First-principles data

At the r2SCAN level, orthorhombic PtPuGe [No. 44] shows an energy above hull of 9 meV/atom, a cohesive energy of 5.27 eV/atom, a states at Fermi level of 0.41 per eV per atom, an unenhanced Sommerfeld coefficient of 2.94 mJ/(mol K²), a density of 14.09 g/cm³ and a formation energy with spin-orbit coupling of -0.984 eV/atom.

According to r2SCAN, orthorhombic CoVP [No. 62] has an energy above hull of 0.0 meV/atom, a cohesive energy of 5.10 eV/atom, a states at Fermi level of 0.07 per eV per atom, an unenhanced Sommerfeld coefficient of 0.54 mJ/(mol K²) and a density of 6.85 g/cm³.

According to r²SCAN+rVV10, BeTe [R-3m] has a vibrational entropy (50 K) of 8.6 J/(mol K), a vibrational entropy (100 K) of 21.6 J/(mol K), a vibrational entropy (200 K) of 42.2 J/(mol K), a vibrational entropy (298 K) of 58.0 J/(mol K), a vibrational entropy (600 K) of 89.8 J/(mol K) and a vibrational entropy (1000 K) of 114.6 J/(mol K).

According to PBEsol+DMFT, Ti4S5O [C2] has an electronic heat capacity coefficient γ of 20.26 mJ/(mol K²).

According to PBEsol+DMFT, orthorhombic AuRhIr2Ba2B4 [No. 21] has an electronic heat capacity coefficient γ of 8.24 mJ/(mol K²).

According to r²SCAN+rVV10, tetragonal YLa2P3 [No. 139] has an energy above hull of 36 meV/atom, a cohesive energy of 5.71 eV/atom, a states at Fermi level of 0.04 per eV per atom, an unenhanced Sommerfeld coefficient of 0.54 mJ/(mol K²) and a density of 4.87 g/cm³.

At the PBEsol+DMFT at 600 K with a fixed double counting level, tetragonal Fe5GeB2 [No. 140] shows a magnetic ions' share of the states at the poorer edge of the gap by DMFT, taken as 0 if there is no gap or a wide band sets it of 0.00 % and an electronic heat capacity coefficient by DMFT of 120.8 mJ/(mol K²).

At the r2SCAN level, W2Rh5Ir [Amm2] shows an energy above hull of 0.0 meV/atom, a cohesive energy of 6.58 eV/atom, a states at Fermi level of 0.73 per eV per atom, an unenhanced Sommerfeld coefficient of 13.84 mJ/(mol K²), a density of 15.81 g/cm³ and a formation energy with spin-orbit coupling of -0.295 eV/atom.

At the r2SCAN level, Rh6Zn5Ga [Cmmm] shows an energy above hull of 0.0 meV/atom, a cohesive energy of 4.09 eV/atom, a states at Fermi level of 0.38 per eV per atom, an unenhanced Sommerfeld coefficient of 10.9 mJ/(mol K²) and a density of 10.54 g/cm³.

At the r2SCAN level, NbIrSn [F-43m] shows a lowest optical phonon at the zone centre (negative if imaginary) of 189.4 cm⁻¹, a mean linear thermal expansion coefficient at 300 K of 5.764 10⁻⁶/K, a mean Grüneisen parameter at 300 K of 1.663, a heat capacity at constant pressure at 300 K of 71.19 J/(mol K) and an entropy at 298.15 K of 97.77 J/(mol K).

At the r2SCAN level, TiNiSi-type CoMnSi shows an energy above hull of 0.0 meV/atom, a cohesive energy of 4.67 eV/atom, a states at Fermi level of 0.22 per eV per atom, an unenhanced Sommerfeld coefficient of 1.53 mJ/(mol K²) and a density of 6.55 g/cm³.

According to r²SCAN+rVV10, monoclinic AuSb4 [No. 14] has an energy above hull of 80 meV/atom, a cohesive energy of 2.95 eV/atom, a states at Fermi level of 0.37 per eV per atom, an unenhanced Sommerfeld coefficient of 4.35 mJ/(mol K²), a density of 8.01 g/cm³ and a formation energy with spin-orbit coupling of 0.046 eV/atom.

According to r²SCAN+rVV10, monoclinic PtBaAs2 [No. 8] has an energy above hull of 91 meV/atom, a cohesive energy of 4.52 eV/atom, a states at Fermi level of 0.11 per eV per atom, an unenhanced Sommerfeld coefficient of 1.00 mJ/(mol K²), a density of 7.73 g/cm³ and a formation energy with spin-orbit coupling of -0.888 eV/atom.

At the PBEsol+DMFT level, the (10-10) face of hexagonal Bi3TiBa [No. 194] (6.5 Å thick film) shows an electronic heat capacity coefficient γ of 17.385 mJ/(mol K²).

At the PBEsol+DMFT level, monoclinic Pt8IrCo3 [No. 12] shows an electronic heat capacity coefficient γ of 145.2 mJ/(mol K²).

At the PBEsol+DMFT level, hexagonal Co7Mn [No. 187] shows an electronic heat capacity coefficient γ of 85.84 mJ/(mol K²).